DFT results

LDA gives trigonal MgPbTe6Zn4 in P3m1 a volume of the conventional unit cell of 371.5 Å³ and a number of atoms in the cell of 12.

PBEsol gives CuAu-ordered copper aluminum sulfide a conventional cell volume (4 atoms) of 72.18 Å³.

LDA predicts that hexagonal Cu3Pt in P63/mmc has a conventional cell volume of 95.76 Å³, a number of formula units Z of 2 and a volume per atom of 11.97 Å³.

HSEsol predicts that hexagonal ClCs3Se2 in P-62m has a volume of the unit cell of 524.2 Å³ and a number of atoms in the cell of 12.

PBEsol gives TiRhCu in C2/c a cell volume (Z = 4) of 163.1 Å³.

r²SCAN predicts that trigonal In3Sn2 in P-3m1 has a unit cell volume (5 atoms) of 145.2 Å³.

PBE+D3(BJ) predicts that trigonal BiCl3I3Sb in P3 has a unit cell volume (Z = 1) of 287.9 Å³ and a volume per atom of 35.99 Å³.

PBE predicts that InGa in I-4m2 has a cell volume of 96.13 Å³ and a number of formula units Z of 2.